{"compound": "LaCuSi", "space_group": "P63/mmc, #194", "method": "r2SCAN", "volume of the unit cell [Å³]": 128.9, "number of formula units Z": 2}
{"compound": "C8H6BrN3O", "space_group": "P-1", "method": "r2SCAN+rVV10", "conventional cell volume (76 atoms) [Å³]": 833.0}
{"compound": "AlB3N4", "space_group": "Imm2, #44", "method": "GFN1-xTB (tight binding)", "remark": "doubtful: it relaxed to a cell whose proportions differ from the given one's by over 8%", "unit cell volume [Å³]": 184.1, "number of atoms in the cell": 16}
{"compound": "B2Al3N3P2", "space_group": "R3m", "method": "MS0", "unit-cell volume (hexagonal axes, Z = 3) [Å³]": 340.9, "volume per atom [Å³]": 11.36}
{"compound": "SrSc2ZrO6", "space_group": "R32, #155", "method": "PBEsol", "unit cell volume (hexagonal axes, 30 atoms) [Å³]": 376.1, "volume per atom [Å³]": 12.54}
{"compound": "InS (indium(II) sulfide)", "space_group": "Fm-3m, #225", "method": "r2SCAN", "volume of the unit cell (8 atoms) [Å³]": 179.0}
{"compound": "Au9Ag2CuIn3", "space_group": "P3m1", "method": "MACE-MPA-0 (machine-learned potential)", "cell volume V [Å³]": 315.3, "number of formula units Z": 1}
{"compound": "WNi3", "space_group": "I4/mmm", "method": "PBEsol", "conventional cell volume (8 atoms) [Å³]": 92.00}
{"compound": "BiMn2SbO6", "space_group": "Cm, #8", "method": "vdW-DF", "unit cell volume (20 atoms) [Å³]": 268.8}
{"compound": "LuPt2Cu", "space_group": "Fm-3m, #225", "method": "r2SCAN", "cell volume [Å³]": 265.0, "number of atoms in the cell": 16, "volume per atom [Å³]": 16.56}
{"compound": "NaZn2O(BO3)", "space_group": "P21/c, #14", "method": "r2SCAN", "cell volume V [Å³]": 377.9, "number of atoms in the cell": 32}
{"compound": "Mg2ScOsO6", "space_group": "C2/m, #12", "method": "r2SCAN", "volume of the conventional unit cell (Z = 2) [Å³]": 230.0}
{"compound": "CsN2", "space_group": "I4/mmm, #139", "method": "PBEsol", "volume of the unit cell (6 atoms) [Å³]": 148.9, "volume per atom [Å³]": 24.82}
{"compound": "BaCuSeF", "space_group": "P4/nmm, #129", "method": "r2SCAN+D4", "cell volume (8 atoms) [Å³]": 161.6}
{"compound": "Cd2Zn3Se4Te", "space_group": "R3m", "method": "PBEsol", "unit cell volume (hexagonal axes, 30 atoms) [Å³]": 768.8, "volume per atom [Å³]": 25.63}
{"compound": "γ-Sr2GeSe4", "method": "r2SCAN", "unit cell volume (28 atoms) [Å³]": 824.3, "volume per atom [Å³]": 29.44}
{"compound": "PbC12N4H10Br2", "space_group": "P-1, #2", "method": "r2SCAN+rVV10", "unit cell volume (Z = 1) [Å³]": 382.2}
{"compound": "Th2Se5", "space_group": "Pbcn, #60", "method": "vdW-DF2", "volume of the conventional unit cell [Å³]": 763.8, "number of formula units Z": 4}
{"compound": "Rh4NiAu", "space_group": "P4/mmm, #123", "method": "r2SCAN-L", "unit cell volume [Å³]": 85.17, "number of atoms in the cell": 6, "volume per atom [Å³]": 14.19}
{"compound": "Zn2SiH2F6", "space_group": "Cmce, #64", "method": "HSE06+D3", "unit cell volume [Å³]": 553.5, "number of formula units Z": 4, "volume per atom [Å³]": 12.58}
{"compound": "MoPt3", "space_group": "I4/mmm", "method": "PBEsol", "unit cell volume [Å³]": 119.5, "number of formula units Z": 2}
{"compound": "Zr3Al", "space_group": "Pm-3m, #221", "method": "PBE", "unit cell volume [Å³]": 84.10, "number of formula units Z": 1, "volume per atom [Å³]": 21.02}
{"compound": "NbAl10", "space_group": "Fd-3m, #227", "method": "r2SCAN", "cell volume (Z = 16) [Å³]": 3113}
{"compound": "MgPd5Ag4", "space_group": "P4/mmm, #123", "method": "r2SCAN+rVV10", "unit cell volume [Å³]": 157.2, "number of formula units Z": 1}
{"compound": "Se5S", "space_group": "P1, #1", "method": "r2SCAN+D3(BJ)", "volume of the unit cell [Å³]": 160.5, "number of formula units Z": 1}
{"compound": "FeGaO4", "space_group": "P21/c, #14", "method": "PBEsol", "remark": "not the ground state", "volume of the conventional unit cell [Å³]": 113.9, "number of formula units Z": 2}
{"compound": "barite-type barium manganate(VI)", "method": "r2SCAN", "cell volume V [Å³]": 361.4, "number of formula units Z": 4}
{"compound": "Ag6PO5Br", "space_group": "F-43m, #216", "method": "MACE-MPA-0 (machine-learned potential)", "conventional cell volume (Z = 4) [Å³]": 887.1}
{"compound": "Na2ZrI6", "space_group": "P-31m, #162", "method": "r2SCAN+rVV10", "cell volume (9 atoms) [Å³]": 335.5, "volume per atom [Å³]": 37.28}
{"compound": "Li4Sr4Sb3As", "space_group": "Pm", "method": "r2SCANh", "unit-cell volume [Å³]": 317.0, "number of formula units Z": 1, "volume per atom [Å³]": 26.42}
{"compound": "Ca2MgAuN", "space_group": "P4/mmm, #123", "method": "PBEsol", "cell volume V [Å³]": 97.21, "number of atoms in the cell": 5, "volume per atom [Å³]": 19.44}
{"compound": "MgPt2Te6", "space_group": "P-3m1", "method": "rev-vdW-DF2", "cell volume V (Z = 1) [Å³]": 233.5, "volume per atom [Å³]": 25.95}